First-principles data

Q: What does Boltzmann equation in PET-MAD, on a structure that the potential relaxed and DFT didn't give for Ca2Mg2AlON3 (space group P3m1) (temperature: 300, grain: 20)?
A: The mean lattice thermal conductivity κL at 300 K (BTE, machine learning potential) is 9.28 W/mK, the lattice thermal conductivity along the most conductive direction at 300 K from the Boltzmann transport equation with a machine-learned potential is 9.69 W/mK, the LTC in the most thermally resistive direction at 300 K from the phonon Boltzmann equation with MLIP force constants is 8.45 W/mK, the κL anisotropy (max/min) at 300 K from the phonon BTE with an ML potential is 1.15, the average isotopically pure lattice thermal conductivity at 300 K (BTE, machine-learning potential) is 9.44 W/mK and the mean relative phonon linewidth at 300 K (BTE, machine-learning potential) is 1.92 %.

Q: What does r²SCAN+SOC give for tetragonal MnAl₅ (space group I4/mcm)?
A: The MAE per unit volume is -0.042 MJ/m³ and the anisotropy energy E_ani is -0.026 meV per magnetic atom.

Q: What does DFT-r2SCAN give for monoclinic Mg₂NiGe₂ (space group C2/m)?
A: The volume is 17 Å^3/atom.

Q: What does DFT-r2SCAN give for rhombohedral Sr₃Ag₇Al₂ (space group R-3m)?
A: The D(EF) is 0.47 per eV per atom.